Computed values

Calculations on Pt10InGa (space group C2/m) with OFR2 yield a conventional cell volume of 367.7 Å³ and a number of atoms in the cell of 24.